| Formula | Symmetry | System | Functional | Remark | Result |
|---|---|---|---|---|---|
| Ce₃LiK₄Se₈ | R3̄m, rhombohedral | - | r2SCAN+rVV10 | - | spin polarization of the current 100 % |
| ordered Mg₀.₅Zn₀.₅Se(1 1 0) surface | Pmc2₁, orthorhombic | top layer MgZnSe₂, then MgZnSe₂, from the bulk band edges | HSE06 hybrid DFT | - | CBM depth below vacuum 3.59 eV |
| AuSO4 | I-4 | - | DFT (PBEsol) | - | calculated VBM–CBM gap 0.00 eV |
| Sr₄SbAsO | I4mm, tetragonal | Sr vacancy (V_Sr), Wyckoff site 4b, x = 0, y = 0.5, z = 0.16, growth conditions minimizing the defect formation energy | r2SCAN+rVV10 with HSE06 band edges | further charges may be stable | energy of formation for net charge -1 with the electron chemical potential at the VBM 2.32 eV; energy of formation for net charge -2 with the electron chemical potential at the VBM 2.71 eV |
| Au₂SbF₈ | C2/m, monoclinic | - | r2SCAN+rVV10 | - | ε2^inter(3 eV) 0.10; ε2^inter(5 eV) 1.7 |
| Al₅Cu₅La₂ | Pmmm, orthorhombic | - | r2SCAN meta-GGA | - | ħω_p (intraband, unscreened) 4.45 eV; minimum unscreened ħω_p over polarizations 4.17 eV; lowest volume plasmon energy Ep 14.02 eV; −Re(ε)/Im(ε) at a wavelength of 633 nm 0.08; αs (opaque sample) 41 %; visible light transmittance of a 10 nm film 19 % |
| C8H20Cl4N2Pb | P21/c | - | r2SCAN+rVV10 | - | ratio of bulk modulus to shear modulus 2.66; longitudinal elastic wave velocity (vl) 3.35 km s⁻¹; shear-wave speed cs 1.67 km s⁻¹; mean sound velocity vm 1.88 km s⁻¹; Debye temp. 253 K; κL,min 0.76 W/(m K) |
| SiSe2 | P41212 | - | r2SCAN meta-GGA | - | density of states within about 0.4 eV of the Fermi energy 0.121 states/eV per atom; frequency of the highest optical mode at Γ in the computed cell 434.8 cm⁻¹ |
| NiMn | P4/mmm, tetragonal | - | r2SCAN meta-GGA | - | formation enthalpy -0.29 eV/atom |
| Cu₃KSe₂ | C2/m, monoclinic | - | r2SCAN + spin-orbit coupling | The undoped crystal's own electrons and holes change the coefficient by 10 μV/K or more up to 10¹⁹ per cm³ at 600 K and up to 10²⁰ at 900 K, and the second set's often at heavier doping and lower temperature too. Those values, of which some even have their sign reversed, hang on the gap, and on giving electrons and holes the same relaxation time. r2SCAN usually makes a gap too narrow. HSE06 gives these bands a gap of 1.02 eV | intrinsic Seebeck coefficient at room temperature -310 uV/K; intrinsic Seebeck coefficient at 600 K -161 uV/K; intrinsic Seebeck coefficient at 900 K -115 uV/K |
| Mg4Cu2In5 | P2/m | - | r2SCAN meta-GGA | - | C11 86.0 GPa; C12 46.4 GPa; C13 38.5 GPa; C22 61.6 GPa; C23 40.2 GPa; C33 99.1 GPa |
| KSr(CO3)F | P-6m2 | holes | r2SCAN + spin-orbit coupling | - | thermoelectric power (TEP) at 900 K with doping of 1e+18 per cubic centimetre 754 uV/K; thermoelectric power (TEP) at 900 K with doping of 1e+19 per cubic centimetre 556 uV/K; thermoelectric power (TEP) at 900 K with doping of 1e+20 per cubic centimetre 358 uV/K; thermoelectric power (TEP) at 900 K with doping of 1e+21 per cubic centimetre 160 uV/K |
| CrNaF₆ | Pnma, orthorhombic | - | r2SCAN+U | - | ω_max 786 cm⁻¹; maximum longitudinal phonon frequency at the Gamma point 786 cm⁻¹; average phonon frequency ⟨ω⟩ 303 cm⁻¹; equivalent Debye temperature for the first phonon frequency moment 582 K; maximum phonon gap width Δω_max 157 cm⁻¹; zero-point energy 56.4 meV/atom |
| PbPd₅Sb | P4/mmm, tetragonal | - | r2SCAN meta-GGA | - | cell volume per atom 17.9 Å^3/atom |
| Fe19Ge12 | C2 | - | r2SCAN meta-GGA | - | net magnetic moment μ 1.49 μB/atom |
| YSi₂ | C2/m, monoclinic | - | r2SCAN meta-GGA | - | pressure derivative of the highest mode frequency 6.9 cm-1/GPa; γi of the highest-frequency mode 1.47; γ_min for phonon modes with ω ≥ 50 cm-1 1.12; modulus of volume elasticity 91 GPa |